* SrMgAu2Sn2 (P-3m1): DFT-PBEsol unit cell volume 140.6 Å³, number of formula units Z 1
* SnGe3O8 (C2): DFT-PBEsol unit cell volume 368.7 Å³, number of formula units Z 2